At the r²SCAN level, hexagonal Bi$_{3}$(TeO$_{6}$)(BO$_{3}$) (P6$_{3}$, hexagonal) (temperature: 600 K) shows a phonon frequency below which 50% of the heat is carried of 34 cm^-1 and a phonon frequency below which 90% of the heat is carried of 149 cm^-1.

At the r²SCAN level, monoclinic Mg$_{3}$PdIn (C2/m, monoclinic) shows an absorption cross section per unit volume of a small sphere in water from 400 to 700 nm of 13 μm²/μm³ and an absorption cross section per unit volume of a small sphere in water from 700 to 1350 nm of 4.5 μm²/μm³.

According to r²SCAN, hexagonal BaAu$_{6}$In$_{4}$ (P-6, hexagonal) has an elastic shear modulus of 17.9 GPa, an elastic modulus of 49.8 GPa, a lateral contraction ratio ν of 0.39, a D$_{calc}$ of 12 g/cm^3, a bulk modulus of 75.5 GPa and a universal anisotropic index of 0.26.

At the r²SCAN level, monoclinic Ba$_{3}$AgGa (C2/m, monoclinic) shows a first-neighbor distance r(Ga–Ga) of 2.57 angstrom, a first-neighbor distance r(Ag–Ag) of 3.18 angstrom, a Ba–Ag nearest-neighbor distance of 3.41 angstrom and a Ba–Ga nearest-neighbor distance of 3.44 angstrom.

At the r²SCAN level, Y8AuSe4S3 (R-3m) shows a ħω_p (intraband, unscreened) of 2.99 eV, a lowest bare plasma energy over all polarisations of 2.65 eV, a lowest volume plasmon energy E$_{p}$ of 16.49 eV, a plasmonic FOM (−Re ε/Im ε) at 633 nm of 0.37, a solar energy absorption of an opaque layer of 48 % and a visible light transmittance of a 10 nm film of 52 %.

At the RPA@r2SCAN level, cubic TaRu$_{3}$ (Pm-3m, cubic) shows an E$_{f}$ of -0.20 eV/atom.

At the a dielectric-dependent hybrid + spin-orbit coupling level, LaSc$_{0.5}$Lu$_{0.5}$O$_{3}$/LaScO$_{3}$, coherently strained to (001)-oriented LaSc$_{0.5}$Lu$_{0.5}$O$_{3}$ shows a theoretical bandgap of LaSc$_{0.5}$Lu$_{0.5}$O$_{3}$ of 6.315 eV and a theoretical bandgap of LaScO$_{3}$ of 6.073 eV.

At the r²SCAN level, a (001) slab of orthorhombic ScCoSi (Pnma, orthorhombic) (outermost layer Sc, subsurface Si) shows a sphere-integrated magnetic moment of the topmost cobalt atoms of 1.05 μ_B.

According to r²SCAN, orthorhombic La$_{2}$Pd$_{2}$Sn (Immm, orthorhombic) has an elastic shear modulus of 26.7 GPa, an elastic modulus of 72.2 GPa, a lateral contraction ratio ν of 0.35, a D$_{calc}$ of 8.28 g/cm^3, a bulk modulus of 81.0 GPa and a universal anisotropic index of 0.45.

According to r²SCAN, the (20-1) surface of Ca2Fe2Ge2C (C2/m) (ending in Ge over Fe) has an electron work function of 4.76 eV.

At the GGA-PBEsol level, Zr5Pb3Sb (P63/mcm) shows a DOS within ~0.4 eV of E$_{F}$ of 0.504 states/eV per atom.

According to LDA, tetragonal In$_{2}$PbF$_{4}$ (I4/mmm, tetragonal) has a lowest photon energy hν with α ≥ 10 μm⁻¹ of 2.342 eV, an optical reflectance for 589 nm light of 27.18 %, a RI at 589 nm of 3.176, an extinction coefficient k at 589 nm of 0.083, a RI at 193 nm of 1.569 and an extinction coefficient k at 193 nm of 0.930.

At the LDA level, CaSiF6 (Fm-3m) shows a volume of 14.5 Å^3/atom.

According to HSE06 + spin-orbit coupling, SiGe (90.625% Ge)/ZnS$_{0.625}$Se$_{0.1875}$Te$_{0.1875}$, coherently strained to (110)-oriented GaAs (remark: this method failed a lab check: barrier for electrons) has an E$_{c}$(ZnS$_{0.625}$Se$_{0.1875}$Te$_{0.1875}$) - E$_{c}$(Si$_{0.09375}$Ge$_{0.90625}$) of 0.0237 eV.

According to PET-MAD-S 1.6 (machine-learned potential), orthorhombic ordered KBeAs$_{0.25}$P$_{0.75}$ (Imm2, orthorhombic) (remark: without LO-TO splitting) has a highest optical phonon frequency at Γ of 628 cm^-1.

At the r²SCAN level, cubic Hf$_{6}$Rh$_{7}$Al$_{16}$ (Fm-3m, cubic) shows a ħω_p (intraband, unscreened) of 2.47 eV, a solar energy absorption of an opaque layer of 47 %, a visible light transmittance of a 10 nm film of 23 % and a mean imaginary dielectric constant ε₂ due to interband transitions at wavelengths of 800 to 2500 nm of 34.

At the HSE level, Si2Ge3 (R3m) (at 1.5 GPa) shows a theoretical lowest direct bandgap of 1.554 eV.

According to r2SCAN+U, orthorhombic Nd$_{3}$FeO$_{6}$ (Cmc2$_{1}$, orthorhombic) (temperature: 300 K) has a Λ$_{median}$ of heat-carrying phonons of 63 nm, a median v$_{g}$ (heat carriers) of 2.7 km/s and a median τ of heat-carrying phonons of 17 ps.

According to PBEsol+DMFT at 600 K, MnSnF4 (P-1) has a smaller of the magnetic-ion shares of the valence and conduction band edge states in DMFT, taken as 0 when no gap exists or a wide band sets it of 1 %.

According to rVV10, HfSn2Se4Te2 (C2/m) (remark: doubtful: the cell and its end members may not have kept one structure) has a ΔH$_{mix}$ relative to Hf$_{3}$Se$_{4}$Te$_{2}$ (C2/m) and Sn$_{3}$Se$_{4}$Te$_{2}$ (C2/m) of -25.85 meV per atom.

At the r²SCAN level, the complex formed by As replacing Si and N replacing C in 4H-SiC shows a pairing energy ($\mathrm{As_{Si}}^{+1}$ + $\mathrm{N_{C}}^{+1}$ -> ($\mathrm{As_{Si}}$-$\mathrm{N_{C}}$)$^{+2}$, energy released on pairing) of -1.04 eV.

At the PBEsol+DMFT level, monoclinic WV$_{2}$S$_{5}$Te (Cm, monoclinic) shows a theoretical VBM–CBM gap of 0.00 eV.

At the r2SCAN with HSE06 band edges level, N on O's site in In3GaO6 (R-3) (site 18f at 0.02 0.2 0.4, in the growth that favours it most) (remark: further charges may be stable) shows a charge-state +3 formation energy (E$_{F}$ at the VB maximum) of -0.63 eV, a charge-state +1 formation energy (E$_{F}$ at the VB maximum) of 1.78 eV, a charge-state 0 formation energy (E$_{F}$ at the VB maximum) of 2.92 eV and a charge-state -1 formation energy (E$_{F}$ at the VB maximum) of 4.96 eV.

According to r2SCAN+U, rhombohedral Sr$_{4}$CoRe$_{2}$O$_{12}$ (R-3m, rhombohedral) has a magnetization M of 0.00 μB/atom.

According to r2SCAN+rVV10, rhombohedral MgMnIn$_{4}$Se$_{8}$ (R3m, rhombohedral) has an rms vibrational amplitude of magnesium along a single axis at T = 0 K of 0.060 angstrom, an rms vibrational amplitude of manganese along a single axis at T = 0 K of 0.054 angstrom, an rms vibrational amplitude of indium along a single axis at T = 0 K of 0.043 angstrom and an rms vibrational amplitude of selenium along a single axis at T = 0 K of 0.044 angstrom.

According to r2SCAN+rVV10 with HSE06 band edges, a Ga monovacancy in monoclinic InGa$_{2}$As$_{3}$ (Cc, monoclinic) (Wyck. 4a, frac. coords. 0.5 0.25 -0.0, most defect-favoring growth limit) has a midgap formation energy of 2.24 eV.

According to r2SCAN+rVV10, monoclinic Cs$_{4}$SBrF (P2$_{1}$/m, monoclinic) has an E$_{f}$ of -1.88 eV/atom.

At the r²SCAN level, orthorhombic HfMoGe (Pnma, orthorhombic) (uniaxial strain ε = +1.5% along [010]) shows a lowest ω$_{opt}$(Γ) (< 0 if imaginary) of 86.22 cm^-1.

At the r²SCAN level, a (110) slab of cubic Mn$_{2}$Al$_{3}$ (P4$_{1}$32, cubic) (outermost layer a half layer of Al, subsurface Al) shows a γ$_{surf}$ of 1.49 J/m^2.

According to r2SCAN+rVV10, trigonal SnGeSe$_{3}$ (P-31m, trigonal) has an average QTAIM charge of Sn of 1.04 e, an average QTAIM charge of Ge of 0.75 e and an average QTAIM charge of Se of -0.60 e.

According to r²SCAN, rhombohedral TaCo$_{3}$B$_{2}$ (R-3m, rhombohedral) has a bulk modulus of 309 GPa.

According to r²SCAN, rhombohedral Ag$_{3}$BiS$_{3}$ (R-3, rhombohedral) has an average QTAIM charge of Ag of 0.41 e, an average QTAIM charge of Bi of 1.39 e and an average QTAIM charge of S of -0.87 e.